Computed values

When matlockite-type barium fluoride bromide (space group P4/nmm) is calculated with the RPA on formation and cohesion (on r2SCAN's orbitals), the RPA atomization energy per atom is 4.65 eV atom⁻¹ and the random-phase-approximation (RPA) formation energy is -3.42 eV atom⁻¹.
We ran the RPA on formation and cohesion (on r2SCAN's orbitals) on rhombohedral ISb2Te (space group R-3m) and found that its RPA atomization energy per atom is 2.37 eV atom⁻¹ and its random-phase-approximation (RPA) formation energy is -0.15 eV atom⁻¹.